- tetragonal praseodymium oxyiodide (001) deposited on cubic zirconium oxysulfide (100): r2SCAN+rVV10 with HSE06 band edges (remark: 4f levels left out) valence offset (film less substrate) -1.89 eV, conduction offset (film less substrate) -1.05 eV
- ScPtAuCu [Pmmm]: rMS-RPBEl formation energy -0.64 eV per atom